DFT results

## O4SnTi in #109
r²SCAN results
⟨ε∞⟩: 5.366
direction-averaged n(0): 2.316
linear birefringence (e-ray index minus o-ray index): 0.152

## Ca2In4S5O3 in Cm
r²SCAN results
⟨ε∞⟩: 5.297
direction-averaged n(0): 2.302

## Al4GeP4Si3 in #8
r²SCAN results
⟨ε∞⟩: 9.220
direction-averaged n(0): 3.036

## GeLi2S2Se2Sn in #8
PBEsol results
⟨ε∞⟩: 9.025
direction-averaged n(0): 3.004

## Na3H2F in I4/mmm
r2SCAN+D4 results
⟨ε∞⟩: 2.444
direction-averaged n(0): 1.563
linear birefringence (e-ray index minus o-ray index): -0.026